Simulation summary

Q: What does AM05 give for NaAlSnSe₄ (space group I4̄)?
A: The formation energy is -0.71 eV/atom.

Q: What does r2SCAN+SOC give for V₅WC₃ (space group P3m1)?
A: The formation energy is -0.52 eV/atom.